MnAl(HPO$_{4}$)$_{2}$(OH)·6H$_{2}$O in P-1, no. 2 by r2SCAN+U+rVV10 → ΔE$_{hull}$ 5 meV per atom, density ρ 2.31 g/cc [measured: density 2.25 g/cm³ (sinkankasite, triclinic, calculated from X-ray cell)]
CaCd4F10 in I4/mmm by DFT (r2SCAN) → ΔE$_{hull}$ 1 meV per atom, cohesive energy 3.85 eV atom⁻¹, density ρ 5.74 g/cc